We ran DFT-r2SCAN on Ti8GeBi2 (space group C2/m, No. 12) and found that its Fermi-level DOS including spin-orbit effects is 0.66 per eV per atom. When WMo2Te4S2 (space group P3m1, No. 156) is calculated with r²SCAN+rVV10, the Fermi-level DOS including spin-orbit effects is 0.07 per eV per atom. We ran r²SCAN+rVV10 on La2InBi5 intermetallic (space group Cmmm, No. 65) and found that its Fermi-level DOS including spin-orbit effects is 0.55 per eV per atom. We ran DFT-r2SCAN on TiTaCu intermetallic (space group P4/nmm, No. 129) and found that its Fermi-level DOS including spin-orbit effects is 0.92 per eV per atom and its cohesive energy per atom with spin-orbit coupling (SOC) is 5.42 eV/atom. When MgAuAl intermetallic (space group P-62m, No. 189) is calculated with DFT-r2SCAN, the Fermi-level DOS including spin-orbit effects is 0.37 per eV per atom. When Sr4PdAu intermetallic (space group C2/c, No. 15) is calculated with r²SCAN+rVV10, the Fermi-level DOS including spin-orbit effects is 0.71 per eV per atom. We ran DFT-r2SCAN on Mg5RhIr2 intermetallic (space group Pbam, No. 55) and found that its Fermi-level DOS including spin-orbit effects is 0.23 per eV per atom and its cohesive energy per atom with spin-orbit coupling (SOC) is 3.65 eV/atom. When thulium antimonide (space group Pm-3m, No. 221) is calculated with r²SCAN+rVV10, the Fermi-level DOS including spin-orbit effects is 0.39 per eV per atom.